orthorhombic MgAgAuZn2 (space group No. 63); r²SCAN; shortest Zn–Zn bond length: 2.54 Å; NN Ag–Zn separation: 2.68 Å; NN Au–Zn separation: 2.69 Å; NN Mg–Au separation: 2.88 Å
monoclinic Mn8Si (space group No. 11); r²SCAN; atomic volume: 13 Å³/atom
cubic HfNiGe (space group No. 216); r²SCAN; mean longitudinal optical phonon energy: 34 meV
rhombohedral Co2Ni3 (space group No. 166); r²SCAN; magnetization M: 1.2 μB/atom
ScTaO4 (110) covered by GaSb (110); r2SCAN+rVV10 with HSE06 band edges; valence band lineup (GaSb measured from ScTaO4): 4.23 eV; conduction band lineup (GaSb measured from ScTaO4): -0.95 eV
rhombohedral ScInSe2 (space group No. 166); GGA-PBEsol (remark: doubtful: it relaxed to a cell whose proportions differ from the given one's by over 8%); atomic volume: 24 Å³/atom
BaNi3P7 (space group Imm2); r²SCAN; magnetization M: 0.0 μB/atom
triclinic C4H12O14P2Zn (space group No. 2); r2SCAN+rVV10; elastic stiffness constant C45: -3.2 GPa; elastic stiffness constant C46: 0.1 GPa; elastic stiffness constant C56: 7.2 GPa
P63/mmc WB2(0001) on Cmcm Sr3Sn2O7(001); r2SCAN+rVV10 (remark: this method failed a lab check: work of separation); work per unit area to separate the interface into two free surfaces: 2.80 J m-2
tetragonal CaHfCu2 (space group No. 123); LDA; theoretical bandgap: 0.0 eV
triclinic CsHg2Br4 (space group No. 2); r2SCAN+rVV10; compression modulus: 14 GPa
tetragonal SrSc4In5 (space group No. 123); r²SCAN; interband contribution to ε_2 at 0.5 eV: 49; interband contribution to ε_2 at 0.75 eV: 38; interband contribution to ε_2 at 1 eV: 39; interband contribution to ε_2 at 1.25 eV: 36; interband contribution to ε_2 at 1.5 eV: 24; interband contribution to ε_2 at 2 eV: 20
rhombohedral Zn2TeSe (space group No. 160), H in an interstitial position; r2SCAN+rVV10 with HSE06 band edges; zero-phonon energy for electron capture at a centre of charge 0: 1.20 eV; relaxation energy for electron capture in charge state 0: 0.50 eV; average phonon energy ⟨ħω⟩ for electron trapping at a defect of charge 0: 45 meV; Huang–Rhys factor S (lower bound, electron capture, q = 0): 11.0; classical activation energy for non-radiative electron capture by a centre of charge 0: 0.24 eV; E_em (radiative e⁻ capture, initial charge 0): 0.70 eV
La6PtBi2 (space group P-62m); r2SCAN+rVV10; lanthanum 5d density of states at the Fermi energy per eV per lanthanum atom: 0.78; lanthanum 4f density of states at the Fermi energy per eV per lanthanum atom: 0.076; platinum 5d density of states at the Fermi energy per eV per platinum atom: 0.11; bismuth 6s density of states at the Fermi energy per eV per bismuth atom: 0.013; bismuth 6p density of states at the Fermi energy per eV per bismuth atom: 0.11
orthorhombic V3O2F5 (space group No. 71), at T = 600 K; r2SCAN+U; median group velocity of heat-carrying phonons along the direction of highest thermal conductivity: 2.8 km/s; median lifetime of phonons carrying heat along the best-conducting direction: 9.2 ps
hexagonal NbTe2 (space group No. 194), (0001)-plane biaxial strain: +2%, cell clamped out of plane; HSE06+D3(BJ); theoretical bandgap: 0.0 eV [experiment: unstrained NbTe2 (phase not stated): band gap 0 eV (metallic, no gap)]
rhombohedral ScAl2CON (space group No. 166), at T = 300 K; r²SCAN; κ_L,a: 32 W m-1 K-1; lattice thermal conductivity along the b axis: 32 W m-1 K-1; lattice thermal conductivity along the c axis: 21 W m-1 K-1
rhombohedral ZrSnO3 (space group No. 148), electrons; r2SCAN + spin-orbit coupling; thermopower S with 1e+18 carriers/cm³ at 900 K: -802 μV K⁻¹; thermopower S with 1e+19 carriers/cm³ at 900 K: -604 μV K⁻¹; thermopower S with 1e+20 carriers/cm³ at 900 K: -406 μV K⁻¹; thermopower S with 1e+21 carriers/cm³ at 900 K: -207 μV K⁻¹
monoclinic Li3PaV2Te6 (space group No. 12); r2SCAN+rVV10 shifted to the HSE06 gap; theoretical absorption onset energy minus bandgap: 0.14 eV; direct absorption onset at α = 10 μm⁻¹: 2.23 eV; α at 589 nm (direct transitions only): 2.1 per μm; maximum theoretical PV efficiency for a 0.5-micrometer-thick absorber (direct absorption only): 19.8 %
orthorhombic Sc3CoB7 (space group No. 63); r²SCAN; ε′(633 nm): 7.3; imaginary part of the dielectric constant at a wavelength of 633 nm: 14
orthorhombic Er2YbS4 (space group No. 62); r²SCAN; density of states at the Fermi level: 0.35 per eV per atom
tetragonal HfMoNiSi2 (space group No. 119); r2SCAN+SOC; density of states N(E) averaged over approximately E_F ± 0.2 eV: 0.614 states/eV per atom
triclinic NiGaO3 (space group No. 2); r2SCAN+U (remark: Some of its fitted couplings may be false, so none of these values can be relied on); site-averaged Ni spin moment (incl. induced contributions): 1 μB
rhombohedral Ca2LaNi2Pt7 (space group No. 166); r²SCAN; calcium 3d density of states at the Fermi energy per eV per calcium atom: 0.16; lanthanum 5d density of states at the Fermi energy per eV per lanthanum atom: 0.35; lanthanum 4f density of states at the Fermi energy per eV per lanthanum atom: 0.063; nickel 3d density of states at the Fermi energy per eV per nickel atom: 0.52; platinum 5d density of states at the Fermi energy per eV per platinum atom: 0.41